Mg on As's site in RbMgAsI6 in P312 (in equilibrium with the phases into which the crystal would decompose) was studied in r2SCAN+rVV10 with HSE06 band edges (remark: further charges may be stable), where its formation energy with Fermi level in mid gap equals 0.12 eV.
Within r2SCAN with HSE06 band edges, Mg at the Y position in YAgSe2 in P2_12_12_1 (in the growth that favours it most) is found to have a formation energy with Fermi level in mid gap of -0.09 eV.
Within r2SCAN+rVV10 with HSE06 band edges, P at the S position in 3R-WS2 in R3m (site 3a at 0 0 0.42, in the growth that favours it most) is found to have a formation energy with Fermi level in mid gap of 0.43 eV.
Within r2SCAN+rVV10 with HSE06 band edges, Cd on Au's site in Au2(SeO3)2(SeO4) in Cmc21 (in equilibrium with the phases into which the crystal would decompose) (remark: further charges may be stable) is found to have a formation energy with Fermi level in mid gap of 1.92 eV.
Mg on Na's site in Na3NdSc2Te6 in C2/m (site 2a at 0 0 0, in the growth that favours it most) was studied in r2SCAN+rVV10 with HSE06 band edges, where its formation energy with Fermi level in mid gap equals -0.11 eV.
The O self-interstitial in Bi2W2O9 in Pbcn (in the growth that favours it most) was studied in r2SCAN with HSE06 band edges (remark: further charges may be stable), where its formation energy with Fermi level in mid gap equals 2.75 eV.
Within r2SCAN with HSE06 band edges, Cr on Li's site in Li8PbO6 in R-3 (site 18f at 0.02 0.37 0.88, in the growth that favours it most) (remark: further charges may be stable) is found to have a formation energy with Fermi level in mid gap of 2.90 eV.
Within r2SCAN+rVV10 with HSE06 band edges, H in an interstitial position in In2MoO4(TeO3)2 in P2_1/c (in the growth that favours it most) is found to have a formation energy with Fermi level in mid gap of 0.53 eV.
Within r2SCAN with HSE06 band edges, interstitial H in matlockite-type SrClF in P4/nmm (in the growth that favours it most) (remark: further charges may be stable) is found to have a formation energy with Fermi level in mid gap of 2.52 eV.
Within r2SCAN with HSE06 band edges, O vacancy in Li2TaNbO6 in P4mm (site 1a at 0 0 0.71, in the growth that favours it most) (remark: further charges may be stable; The perfect crystal gains by a distortion that a defect or a carrier set off in another calculation, so it is probably unstable at 0 K, and these numbers are for the undistorted form) is found to have a formation energy with Fermi level in mid gap of -2.01 eV.
Within r2SCAN+rVV10 with HSE06 band edges, I at the Se position in SbSe2 in C2/m (site 4i at 0.35 0 0.4, in the growth that favours it most) (remark: further charges may be stable) is found to have a formation energy with Fermi level in mid gap of 1.47 eV.
A Se vacancy defect in Mg3Te2Se in Cc (in the growth that favours it most) was studied in r2SCAN+rVV10 with HSE06 band edges (remark: further charges may be stable), where its formation energy with Fermi level in mid gap equals 1.70 eV.